When a B vacancy in α-B<sub>6</sub>O (lattice site 18h, frac. coords 0.16 0.84 0.14, in the growth limit where the defect forms most readily) is calculated with r²SCAN with HSE06 band edges, the defect formation energy at mid-gap is 4.72 eV.
When a Ru vacancy in monoclinic RuAsSe (P2<sub>1</sub>, #4) (under growth conditions most conducive to the defect, on the 2a site at (0.22, 0.5, 0.96)) is calculated with r²SCAN with HSE06 band edges (remark: further charges may be stable), the defect formation energy at mid-gap is 1.88 eV.
We ran r²SCAN+rVV10 with HSE06 band edges on substitutional F on the O site in triclinic C<sub>15</sub>H<sub>10</sub>Cl<sub>2</sub>O (P-1, #2) (in equilibrium with the competing phases the host would decompose into) (remark: further charges may be stable) and found that its defect formation energy at mid-gap is -0.05 eV.
When the point defect Ag_{Mg} in tetragonal Ag2MgSiTe4 (I-42m) (in the growth regime where the defect forms most readily) is calculated with r²SCAN+rVV10 with HSE06 band edges, the defect formation energy at mid-gap is -0.14 eV.
We ran r²SCAN+rVV10 with HSE06 band edges on Zn vacancy in AgZnInSe3 (Cm) (in the growth that favours it most) (remark: further charges may be stable) and found that its defect formation energy at mid-gap is 0.81 eV.
We ran r²SCAN with HSE06 band edges on an Al vacancy in orthorhombic Ga<sub>3</sub>Al<sub>2</sub>P<sub>3</sub>S<sub>3</sub> (Pmm2, #25) (under the most favorable growth conditions for the defect) and found that its defect formation energy at mid-gap is 2.58 eV.
We ran r²SCAN with HSE06 band edges on Cr on Al's site in α-Al2O3 (R-3c) (in the growth that favours it most) (remark: further charges may be stable) and found that its defect formation energy at mid-gap is 0.29 eV.
We ran r²SCAN+rVV10 with HSE06 band edges on an As vacancy in triclinic As<sub>2</sub>Se<sub>3</sub> (P-1, #2) (Wyckoff position 2i (0.06, 0.13, 0.16), at the chemical potential limit that most favours the defect) (remark: further charges may be stable; From another starting structure this defect rearranged the whole cell, so a lower form exists, its energies are upper limits, and its levels may be wrong) and found that its defect formation energy at mid-gap is 0.80 eV.
When a S vacancy in tetragonal Sr<sub>2</sub>CuGaO<sub>3</sub>S (P4/nmm, #129) (under the most favorable growth conditions for the defect) is calculated with r²SCAN with HSE06 band edges, the defect formation energy at mid-gap is 1.78 eV.
We ran r²SCAN with HSE06 band edges on substitutional K on the Ba site in monoclinic Ba(ClO<sub>3</sub>)<sub>2</sub>·H<sub>2</sub>O (C2/c, #15) (in equilibrium with the competing phases the host would decompose into) (remark: further charges may be stable) and found that its defect formation energy at mid-gap is -0.18 eV.
When substitutional Tb on the Cd site in rhombohedral CdInAsS (R3m, #160) (under the most favorable growth conditions for the defect) is calculated with r²SCAN+rVV10 with HSE06 band edges, the defect formation energy at mid-gap is 1.12 eV.
We ran r²SCAN with HSE06 band edges on a Cu antisite on the As site in sinnerite (Cu<sub>6</sub>As<sub>4</sub>S<sub>9</sub>) (under growth conditions most conducive to the defect, on the 1a site at (0.26, 0.75, 1.0)) (remark: further charges may be stable) and found that its defect formation energy at mid-gap is 0.32 eV.
When interstitial O in orthorhombic BaMgO<sub>2</sub> (Cmcm, #63) (under the most favorable growth conditions for the defect) is calculated with r²SCAN with HSE06 band edges (remark: further charges may be stable), the defect formation energy at mid-gap is 1.40 eV.
When interstitial O in NaZnPO4 (P21/c) (in the growth that favours it most) is calculated with r²SCAN with HSE06 band edges, the defect formation energy at mid-gap is 2.80 eV.
When substitutional Tb on the Nd site in tetragonal NdOCl (P4/nmm, #129) (under the most favorable growth conditions for the defect) is calculated with r²SCAN with HSE06 band edges (remark: further charges may be stable), the defect formation energy at mid-gap is 0.08 eV.
We ran r²SCAN with HSE06 band edges on a Cd antisite on the Ag site in monoclinic Ag<sub>4</sub>CdSi<sub>2</sub>S<sub>7</sub> (Cc, #9) (under growth conditions most conducive to the defect, on the 4a site at (0.07, 0.29, 0.36)) and found that its defect formation energy at mid-gap is 0.58 eV.
We ran r²SCAN with HSE06 band edges on In vacancy in CuInHfS4 (Imma) (in the growth that favours it most) (remark: further charges may be stable) and found that its defect formation energy at mid-gap is 2.06 eV.
We ran r²SCAN with HSE06 band edges on interstitial Al in monoclinic AlNbO<sub>4</sub> (C2/m, #12) (under the most favorable growth conditions for the defect) (remark: further charges may be stable) and found that its defect formation energy at mid-gap is 1.13 eV.
When F on Se's site in OsSbSe (P21/c) (in the growth that favours it most) is calculated with r²SCAN with HSE06 band edges, the defect formation energy at mid-gap is 3.20 eV.